{"compound": "SrCaTi2N4", "space_group": "P4mm", "method": "DFT-r2SCAN", "C_V at 50 K [J/(mol K)]": 23.2, "C_V at 100 K [J/(mol K)]": 65.6, "C_V at 200 K [J/(mol K)]": 122.4, "C_V at 298 K [J/(mol K)]": 152.8, "C_V at 600 K [J/(mol K)]": 184.8, "C_V at 1000 K [J/(mol K)]": 193.6}
{"compound": "Ag2MnSb2S6", "space_group": "C2/m", "method": "DFT-r2SCAN", "C_V at 50 K [J/(mol K)]": 97, "C_V at 100 K [J/(mol K)]": 186, "C_V at 200 K [J/(mol K)]": 245, "C_V at 298 K [J/(mol K)]": 261, "C_V at 600 K [J/(mol K)]": 271, "C_V at 1000 K [J/(mol K)]": 273}
{"compound": "Sr₂FeO₃Cl", "space_group": "P4/nmm", "method": "r2SCAN+U", "C_V at 50 K [J/(mol K)]": 30.8, "C_V at 100 K [J/(mol K)]": 80.5, "C_V at 200 K [J/(mol K)]": 130.2, "C_V at 298 K [J/(mol K)]": 149.8, "C_V at 600 K [J/(mol K)]": 167.3, "C_V at 1000 K [J/(mol K)]": 172.2}
{"compound": "ordered Ba₀.₂₅Sr₀.₇₅F₂", "space_group": "Pm3̄m", "method": "DFT-r2SCAN", "C_V at 50 K [J/(mol K)]": 13.8, "C_V at 100 K [J/(mol K)]": 39.0, "C_V at 200 K [J/(mol K)]": 61.5, "C_V at 298 K [J/(mol K)]": 68.4, "C_V at 600 K [J/(mol K)]": 73.2, "C_V at 1000 K [J/(mol K)]": 74.1}